## Sc4AsSbBi2 in P2/m, Sn substituting for Sb, 1 in 4
PBEsol results
density of states within about 0.4 eV of the Fermi level: 0.288 states/eV per atom

## HfZrTi2Si8 in Pm, +1.6% biaxial strain parallel to (100)
LAK results
density of states within about 0.4 eV of the Fermi level: 0.259 states/eV per atom

## WMoRhAl9 in P312
r²SCAN+SOC results
density of states within about 0.4 eV of the Fermi level: 0.329 states/eV per atom